CsCdYF6 [P312] by optB88-vdW -> volume of the unit cell 191.7 Å³, number of formula units Z 1
CaCu5-type SrPt<sub>5</sub> by HSE06 -> volume of the conventional unit cell (6 atoms) 111.4 Å³
Ta<sub>3</sub>TeI<sub>6</sub>Br [P3m1, #156] by HSE06+D3 -> conventional cell volume (11 atoms) 322.1 Å³
TaW<sub>2</sub>C<sub>2</sub> [R-3m, #166] by MACE-MPA-0 (machine-learned potential) -> volume of the unit cell (hexagonal axes, Z = 3) 179.5 Å³
BaYb<sub>2</sub>Sb<sub>2</sub> [P-3m1, #164] by r2SCAN+rVV10 -> volume of the unit cell (Z = 1) 188.2 Å³
In2Ga2As2SbP [Pm] by optB88-vdW -> cell volume 222.0 Å³, number of formula units Z 1
CrSnS<sub>2</sub> [R-3m, #166] by r2SCAN (remark: not the ground state) -> cell volume V (hexagonal axes) 252.9 Å³, number of formula units Z 3, volume per atom 21.07 Å³
Rb<sub>2</sub>Ag<sub>2</sub>Ti<sub>2</sub>PN<sub>3</sub> [Fmm2, #42] by PBEsol -> unit cell volume (40 atoms) 814.2 Å³, volume per atom 20.36 Å³
ScZrSb [I4/mmm] by r2SCAN -> unit cell volume 277.0 Å³, number of formula units Z 4, volume per atom 23.08 Å³
In<sub>6</sub>GaAs<sub>7</sub> [R3, #146] by r2SCAN -> unit cell volume (hexagonal axes) 1159 Å³, number of formula units Z 3
rutile molybdenum dioxide [P4<sub>2</sub>/mnm, #136] by r2SCAN -> cell volume 68.74 Å³, number of atoms in the cell 6, volume per atom 11.46 Å³
ScZrCoSi<sub>2</sub> [C2/m, #12] by PBEsol -> unit cell volume (Z = 4) 310.5 Å³